Calculated properties

Eu2CdZnGe2 (space group P3m1) by DFT-r2SCAN -> nearest neighbours (Zn–Ge) 2.62 Å, nearest neighbours (Cd–Ge) 2.64 Å, nearest neighbours (Eu–Ge) 3.15 Å